DFT results

## Tm2Mn2O7 (Fd-3m)
r2SCAN+U results
Curie temperature without 4f moments: 55 K
mean field temperature without 4f moments: 91 K
Curie Weiss temperature without 4f moments: 91 K
magnon bandwidth: 22 meV
spin wave stiffness: 26 meV Å²
exchange stiffness: 0.54 pJ/m